{"formula": "MgGaO(BO3)", "sg": "Pnma", "xc": "r2SCAN meta-GGA", "electron DOS effective mass [m0]": 0.43, "300 K effective density of conduction-band states NC [cm⁻³]": 7.1e+18, "energy of the next conduction band above the lowest one [eV]": 1.38, "hole effective mass mh* [m0]": 2.5, "hole DOS effective mass [m0]": 5.3, "hole effective density of states (Nv) at 300 K [cm⁻³]": 3.1e+20}
{"formula": "CdAl4As4Se", "sg": "R3m", "xc": "r2SCAN meta-GGA", "electron DOS effective mass [m0]": 0.87, "300 K effective density of conduction-band states NC [cm⁻³]": 2e+19, "energy of the next conduction band above the lowest one [eV]": 0.44, "hole effective mass mh* [m0]": 0.74, "hole DOS effective mass [m0]": 1.6, "hole effective density of states (Nv) at 300 K [cm⁻³]": 5e+19}
{"formula": "Na2HgSiS4", "sg": "I-4, No. 82", "xc": "r²SCAN+rVV10", "electron DOS effective mass [m0]": 0.36, "300 K effective density of conduction-band states NC [cm⁻³]": 5.4e+18, "energy of the next conduction band above the lowest one [eV]": 1.47, "hole effective mass mh* [m0]": 1.7, "hole DOS effective mass [m0]": 2.8, "hole effective density of states (Nv) at 300 K [cm⁻³]": 1.2e+20}
{"formula": "C16H12Mn3N2O16", "sg": "P-1, No. 2", "xc": "r²SCAN+rVV10", "electron DOS effective mass [m0]": 5.8, "300 K effective density of conduction-band states NC [cm⁻³]": 3.5e+20, "gap to the next-higher conduction band in the same spin channel [eV]": 0.11, "hole effective mass mh* [m0]": 50, "hole DOS effective mass [m0]": 12, "hole effective density of states (Nv) at 300 K [cm⁻³]": 1.1e+21}
{"formula": "Ag2PdF5", "sg": "C2/c, No. 15", "xc": "r2SCAN meta-GGA", "electron DOS effective mass [m0]": 11, "300 K effective density of conduction-band states NC [cm⁻³]": 9.6e+20, "gap to the next-higher conduction band in the same spin channel [eV]": 0.15, "hole effective mass mh* [m0]": 1.5, "hole DOS effective mass [m0]": 6.8, "hole effective density of states (Nv) at 300 K [cm⁻³]": 4.5e+20}
{"formula": "RaCe2CoS5", "sg": "I4/mcm, No. 140", "xc": "r2SCAN meta-GGA", "electron DOS effective mass [m0]": 2.9, "300 K effective density of conduction-band states NC [cm⁻³]": 1.2e+20, "gap to the next-higher conduction band in the same spin channel [eV]": 0.08, "hole DOS effective mass [m0]": 29, "hole effective density of states (Nv) at 300 K [cm⁻³]": 3.8e+21, "VB1–VB2 splitting in the spin channel of the VBM [eV]": 0.00}
{"formula": "LaZr9O20", "sg": "P1, No. 1", "xc": "r2SCAN meta-GGA", "electron DOS effective mass [m0]": 5.3, "300 K effective density of conduction-band states NC [cm⁻³]": 3e+20, "gap to the next-higher conduction band in the same spin channel [eV]": 3.05, "energy separation to the opposite-spin conduction band minimum [eV]": 3.11, "hole effective mass mh* [m0]": 9.2, "hole DOS effective mass [m0]": 9.4}
{"formula": "PbBi6PtI12", "sg": "R-3, No. 148", "xc": "r²SCAN+rVV10", "electron DOS effective mass [m0]": 2.9, "300 K effective density of conduction-band states NC [cm⁻³]": 1.2e+20, "energy of the next conduction band above the lowest one [eV]": 0.00, "hole effective mass mh* [m0]": 0.59, "hole DOS effective mass [m0]": 0.65, "hole effective density of states (Nv) at 300 K [cm⁻³]": 1.3e+19}
{"formula": "C15H10N2O2S", "sg": "Cc, No. 9", "xc": "r²SCAN+rVV10", "electron DOS effective mass [m0]": 14, "300 K effective density of conduction-band states NC [cm⁻³]": 1.3e+21, "energy of the next conduction band above the lowest one [eV]": 0.00, "hole effective mass mh* [m0]": 24, "hole DOS effective mass [m0]": 11, "hole effective density of states (Nv) at 300 K [cm⁻³]": 9.2e+20}
{"formula": "Cd(SH)Br", "sg": "P6_3mc, No. 186", "xc": "r²SCAN+rVV10", "electron DOS effective mass [m0]": 0.27, "300 K effective density of conduction-band states NC [cm⁻³]": 3.6e+18, "energy of the next conduction band above the lowest one [eV]": 1.17, "hole effective mass mh* [m0]": 1.3, "hole DOS effective mass [m0]": 7.9, "hole effective density of states (Nv) at 300 K [cm⁻³]": 5.6e+20}
{"formula": "Cs2HgPu3O12", "sg": "C2/m, No. 12", "xc": "r2SCAN meta-GGA", "electron DOS effective mass [m0]": 5.4, "300 K effective density of conduction-band states NC [cm⁻³]": 3.2e+20, "gap to the next-higher conduction band in the same spin channel [eV]": 0.09, "energy separation to the opposite-spin conduction band minimum [eV]": 0.14, "hole effective mass mh* [m0]": 4.5, "hole DOS effective mass [m0]": 2.7}
{"formula": "Tl2PdF6", "sg": "P-3m1", "xc": "r2SCAN meta-GGA", "electron DOS effective mass [m0]": 12, "300 K effective density of conduction-band states NC [cm⁻³]": 1.1e+21, "energy of the next conduction band above the lowest one [eV]": 0.00, "hole effective mass mh* [m0]": 2.1, "hole DOS effective mass [m0]": 7.0, "hole effective density of states (Nv) at 300 K [cm⁻³]": 4.7e+20}
{"formula": "Pb2Hg4O(NO3)6", "sg": "Fd-3m, No. 227", "xc": "r2SCAN meta-GGA", "electron DOS effective mass [m0]": 0.51, "300 K effective density of conduction-band states NC [cm⁻³]": 9.2e+18, "energy of the next conduction band above the lowest one [eV]": 1.47, "valence-band separation Ev1 − Ev2 [eV]": 0.00}
{"formula": "Cu2CdB2O6", "sg": "P2_1/c, No. 14", "xc": "r2SCAN meta-GGA", "electron DOS effective mass [m0]": 15, "300 K effective density of conduction-band states NC [cm⁻³]": 1.5e+21, "gap to the next-higher conduction band in the same spin channel [eV]": 0.00, "hole effective mass mh* [m0]": 7.6, "hole DOS effective mass [m0]": 12, "hole effective density of states (Nv) at 300 K [cm⁻³]": 1e+21}
{"formula": "MgTiO(BO3)", "sg": "P2_1/c, No. 14", "xc": "r²SCAN+U", "electron DOS effective mass [m0]": 11, "300 K effective density of conduction-band states NC [cm⁻³]": 8.8e+20, "gap to the next-higher conduction band in the same spin channel [eV]": 0.00, "hole DOS effective mass [m0]": 25, "hole effective density of states (Nv) at 300 K [cm⁻³]": 3.2e+21, "VB1–VB2 splitting in the spin channel of the VBM [eV]": 0.00}
{"formula": "C16H28Cl2N4PdS2", "sg": "P-1", "xc": "r²SCAN+rVV10", "electron DOS effective mass [m0]": 4.7, "300 K effective density of conduction-band states NC [cm⁻³]": 2.6e+20, "energy of the next conduction band above the lowest one [eV]": 1.20, "hole effective mass mh* [m0]": 11, "hole DOS effective mass [m0]": 8.8, "hole effective density of states (Nv) at 300 K [cm⁻³]": 6.5e+20}
{"formula": "BaCaMoF7", "sg": "P21/c", "xc": "r²SCAN+U", "electron DOS effective mass [m0]": 16, "300 K effective density of conduction-band states NC [cm⁻³]": 1.6e+21, "gap to the next-higher conduction band in the same spin channel [eV]": 0.00, "energy separation to the opposite-spin conduction band minimum [eV]": 0.00, "hole DOS effective mass [m0]": 21, "hole effective density of states (Nv) at 300 K [cm⁻³]": 2.5e+21}
{"formula": "Rb6CaBr8", "sg": "R-3, No. 148", "xc": "r²SCAN+rVV10", "electron DOS effective mass [m0]": 0.40, "300 K effective density of conduction-band states NC [cm⁻³]": 6.2e+18, "energy of the next conduction band above the lowest one [eV]": 1.13, "hole effective mass mh* [m0]": 15, "hole DOS effective mass [m0]": 21, "hole effective density of states (Nv) at 300 K [cm⁻³]": 2.4e+21}
{"formula": "FrU(PO4)2", "sg": "P-3m1, No. 164", "xc": "r²SCAN+U", "electron DOS effective mass [m0]": 6.7, "300 K effective density of conduction-band states NC [cm⁻³]": 4.3e+20, "gap to the next-higher conduction band in the same spin channel [eV]": 0.08, "energy separation to the opposite-spin conduction band minimum [eV]": 0.26, "hole DOS effective mass [m0]": 25, "hole effective density of states (Nv) at 300 K [cm⁻³]": 3.2e+21}
{"formula": "P4S3I2", "sg": "P-1", "xc": "r²SCAN+rVV10", "electron DOS effective mass [m0]": 4.6, "300 K effective density of conduction-band states NC [cm⁻³]": 2.4e+20, "energy of the next conduction band above the lowest one [eV]": 0.00, "hole effective mass mh* [m0]": 4.9, "hole DOS effective mass [m0]": 4.5, "hole effective density of states (Nv) at 300 K [cm⁻³]": 2.4e+20}
{"formula": "LiBa2Si3", "sg": "Fddd, No. 70", "xc": "r2SCAN meta-GGA", "electron DOS effective mass [m0]": 1.7, "300 K effective density of conduction-band states NC [cm⁻³]": 5.8e+19, "energy of the next conduction band above the lowest one [eV]": 0.00, "hole effective mass mh* [m0]": 2.1, "hole DOS effective mass [m0]": 2.3, "hole effective density of states (Nv) at 300 K [cm⁻³]": 8.9e+19}
{"formula": "C15H15Cl2N3O4", "sg": "P-1, No. 2", "xc": "r²SCAN+rVV10", "electron DOS effective mass [m0]": 6.0, "300 K effective density of conduction-band states NC [cm⁻³]": 3.7e+20, "energy of the next conduction band above the lowest one [eV]": 0.04, "hole effective mass mh* [m0]": 27, "hole DOS effective mass [m0]": 10, "hole effective density of states (Nv) at 300 K [cm⁻³]": 8e+20}
{"formula": "Nb2O2(Se2O5)(SeO3)2", "sg": "Pc", "xc": "r2SCAN meta-GGA", "electron DOS effective mass [m0]": 2.3, "300 K effective density of conduction-band states NC [cm⁻³]": 8.8e+19, "energy of the next conduction band above the lowest one [eV]": 0.08, "hole effective mass mh* [m0]": 3.1, "hole DOS effective mass [m0]": 4.1, "hole effective density of states (Nv) at 300 K [cm⁻³]": 2.1e+20}
{"formula": "Rb2RhTe3O12", "sg": "R-3m, No. 166", "xc": "r2SCAN meta-GGA", "electron DOS effective mass [m0]": 8.5, "300 K effective density of conduction-band states NC [cm⁻³]": 6.2e+20, "gap to the next-higher conduction band in the same spin channel [eV]": 1.36, "hole effective mass mh* [m0]": 2.6, "hole DOS effective mass [m0]": 3.3, "hole effective density of states (Nv) at 300 K [cm⁻³]": 1.5e+20}
{"formula": "MgTe (magnesium telluride)", "sg": "P4_2/mnm, No. 136", "xc": "r²SCAN+rVV10", "electron DOS effective mass [m0]": 0.21, "300 K effective density of conduction-band states NC [cm⁻³]": 2.3e+18, "energy of the next conduction band above the lowest one [eV]": 0.21, "hole effective mass mh* [m0]": 1.1, "hole DOS effective mass [m0]": 1.8, "hole effective density of states (Nv) at 300 K [cm⁻³]": 5.8e+19}
{"formula": "BaBiCuSe3", "sg": "P2_1/m, No. 11", "xc": "r²SCAN+rVV10", "electron DOS effective mass [m0]": 0.85, "300 K effective density of conduction-band states NC [cm⁻³]": 2e+19, "energy of the next conduction band above the lowest one [eV]": 0.33, "hole effective mass mh* [m0]": 1.4, "hole DOS effective mass [m0]": 4.2, "hole effective density of states (Nv) at 300 K [cm⁻³]": 2.2e+20}
{"formula": "spinel zinc rhodate", "xc": "r2SCAN meta-GGA", "electron DOS effective mass [m0]": 1.9, "300 K effective density of conduction-band states NC [cm⁻³]": 6.5e+19, "energy of the next conduction band above the lowest one [eV]": 0.00, "hole effective mass mh* [m0]": 3.0, "hole DOS effective mass [m0]": 8.9, "hole effective density of states (Nv) at 300 K [cm⁻³]": 6.7e+20}
{"formula": "Li6FeBr6Cl2", "sg": "I4/mmm, No. 139", "xc": "r²SCAN+U", "electron DOS effective mass [m0]": 15, "300 K effective density of conduction-band states NC [cm⁻³]": 1.5e+21, "gap to the next-higher conduction band in the same spin channel [eV]": 0.20, "hole effective mass mh* [m0]": 45, "hole DOS effective mass [m0]": 15, "hole effective density of states (Nv) at 300 K [cm⁻³]": 1.5e+21}
{"formula": "Sc2VO5", "sg": "C2, No. 5", "xc": "r²SCAN+U", "electron DOS effective mass [m0]": 14, "300 K effective density of conduction-band states NC [cm⁻³]": 1.3e+21, "gap to the next-higher conduction band in the same spin channel [eV]": 0.05, "hole DOS effective mass [m0]": 12, "hole effective density of states (Nv) at 300 K [cm⁻³]": 1.1e+21, "VB1–VB2 splitting in the spin channel of the VBM [eV]": 0.15}
{"formula": "Rb2KMnF6", "sg": "I4/m, No. 87", "xc": "r²SCAN+U", "electron DOS effective mass [m0]": 10, "300 K effective density of conduction-band states NC [cm⁻³]": 8.1e+20, "gap to the next-higher conduction band in the same spin channel [eV]": 3.16, "energy separation to the opposite-spin conduction band minimum [eV]": 2.01, "hole effective mass mh* [m0]": 6.4, "hole DOS effective mass [m0]": 12}
{"formula": "Ca2CrNbO6", "sg": "I4/m, No. 87", "xc": "r²SCAN+U", "electron DOS effective mass [m0]": 2.0, "300 K effective density of conduction-band states NC [cm⁻³]": 6.9e+19, "gap to the next-higher conduction band in the same spin channel [eV]": 0.05, "hole effective mass mh* [m0]": 4.9, "hole DOS effective mass [m0]": 8.2, "hole effective density of states (Nv) at 300 K [cm⁻³]": 5.8e+20}
{"formula": "Cr5(PO4)4", "sg": "P-1, No. 2", "xc": "r²SCAN+U", "electron DOS effective mass [m0]": 25, "300 K effective density of conduction-band states NC [cm⁻³]": 3.1e+21, "gap to the next-higher conduction band in the same spin channel [eV]": 0.09, "energy separation to the opposite-spin conduction band minimum [eV]": 0.01, "hole DOS effective mass [m0]": 16, "hole effective density of states (Nv) at 300 K [cm⁻³]": 1.5e+21}